When MgSeO4 in Cmcm (calculated at 600 K) is calculated with r2SCAN meta-GGA, the lattice contribution to the thermal conductivity along a within one grain of size 100 nm is 4.5 W/m-K, the intragrain lattice thermal conductivity along b for a grain size of 100 nm is 3.1 W/m-K and the κL along c in a single 100 nm grain is 3.2 W/m-K.